| Crystal | Space group | Case | Method | Result |
|---|---|---|---|---|
| triclinic Cs2ZrBr3Cl3 | P1 | - | LDA | enthalpy of mixing ΔH_mix from the P-3m1 end members Cs2ZrCl6 and Cs2ZrBr6 6.504 meV/atom |
| (11-20) hexagonal V2AlN surface | P6_3/mmc | 4.3 Å slab | HSEsol | density of electronic states g(E) within roughly 0.2 eV on either side of the Fermi level 0.163 states/eV per atom |
| orthorhombic indium vanadate | - | Mg atom occupying an In lattice site, at the allowed chemical potentials that minimize its formation energy | r²SCAN with HSE06 band edges | formation energy (charge +1, Fermi level at VBM) 1.87 eV; formation energy (charge 0, Fermi level at VBM) 2.09 eV; formation energy (charge -1, Fermi level at VBM) 3.00 eV |
| triclinic BaBi2F12 | P-1 | - | r²SCAN+rVV10 shifted to the HSE06 gap | refractive index at 589 nm in a direction 45° from the b axis 1.63; real part of the refractive index at 589 nm with the electric field 19° off the a axis 1.64; principal refractive index at 589 nm (axis inclined 29° to c) 1.66 |
| monoclinic aluminum niobate | - | n-type carriers | r²SCAN + spin-orbit coupling | Seebeck coefficient α for a doping density of 1e+18/cm³ at 600 K -714 μV/K; Seebeck coefficient α for a doping density of 1e+19/cm³ at 600 K -515 μV/K; Seebeck coefficient α for a doping density of 1e+20/cm³ at 600 K -318 μV/K; Seebeck coefficient α for a doping density of 1e+21/cm³ at 600 K -134 μV/K |
| trigonal Sr2ZnCoO2Se2 | P3m1 | - | r2SCAN | centroid of the Sr-projected phonon DOS 130 1/cm; centroid of the Zn-projected phonon DOS 153 1/cm; centroid of the Co-projected phonon DOS 185 1/cm; centroid of the O-projected phonon DOS 381 1/cm; centroid of the Se-projected phonon DOS 143 1/cm |
| orthorhombic Sc2VC3 | Pbam | - | r2SCAN | average volume per atom 11.4 Å3/atom |
| trigonal Mo3SnS6Se2 | P3m1 | P atom occupying a S lattice site (site 2 of 6), substitution level 1/18 | GFN1-xTB (tight binding) | density of electronic states g(E) within roughly 0.4 eV on either side of the Fermi level 0.273 states/eV per atom |